First-principles data

compound	space group	theory	field gradient Vzz (Sb) [×10²¹ V/m²]	field gradient's asymmetry (Sb)	quadrupole coupling size (Sb) [MHz]	highest NQR line (Sb) [MHz]	field gradient Vzz (N) [×10²¹ V/m²]	field gradient's asymmetry (N)
orthorhombic Ca4SbNSe	Cmcm	r2SCAN+rVV10	-7.72	0.20	101	30.2	1.84	0.00